Calculated properties

At the HSE06+D3 level, ZnAlSbSe [R3m] shows a unit cell volume (hexagonal axes) of 303.1 Å³ and a number of formula units Z of 3.

At the r²SCAN level, BaYAgSe₃ [Cmcm] shows a unit cell volume (Z = 4) of 653.5 Å³.

At the SCAN level, CsCl-type AgF shows a conventional cell volume of 26.11 Å³ and a number of atoms in the cell of 2.

According to GGA-PBEsol, Ru2PtNiAl4 [P4mm] has a cell volume of 104.8 Å³, a number of formula units Z of 1 and a volume per atom of 13.10 Å³.

According to r2SCAN+rVV10, ZrIBr [P2₁/m] has a unit cell volume of 173.2 Å³, a number of atoms in the cell of 6 and a volume per atom of 28.87 Å³.

According to r²SCAN, Cs₂Cu₇Te₂Se₄ [Cmm2] has a cell volume (Z = 2) of 699.0 Å³.

At the r²SCAN level, TlCu₃S₂ [C2/m] shows a unit-cell volume of 431.8 Å³ and a number of formula units Z of 4.

According to SOGGA11, Sc₃FeO [Pm3̄m] has a unit cell volume of 84.49 Å³, a number of atoms in the cell of 5 and a volume per atom of 16.90 Å³.

At the TM level, Ba₂C₂Br [C2/c] shows a unit cell volume of 546.3 Å³, a number of formula units Z of 4 and a volume per atom of 27.32 Å³.

At the optB88-vdW level, Hf₃TiC₂N₂ [Pmm2] shows a unit-cell volume of 93.67 Å³, a number of formula units Z of 1 and a volume per atom of 11.71 Å³.

According to OFR2, Ge2N2O [Cmc21] has a unit-cell volume of 275.4 Å³ and a number of atoms in the cell of 20.

According to GGA-PBEsol, In₂TeS [Pmn2₁] has a unit cell volume of 214.9 Å³ and a number of formula units Z of 2.